* orthorhombic MnTh3N6 (#36): DFT (r2SCAN) net magnetization 0.1 μB/atom
* CaAl2SiO6 (Cc), Li on Ca's site: hybrid DFT (HSE06) (remark: further charges may be stable) E(+/0) - E_VBM 0.75 eV, E_CBM - E(+/0) 5.89 eV, E(0/-) - E_VBM 1.20 eV, E_CBM - E(0/-) 5.44 eV
* (110)-oriented cubic NbW3 surface (#225): RPBE energy of oxygen adsorption with the revised Perdew–Burke–Ernzerhof (RPBE) functional -1.76 eV
* Cu2CoSnS4 (I-42m), on the r2SCAN structure: G₀W₀@r2SCAN calculated direct gap Eg^dir 1.07 eV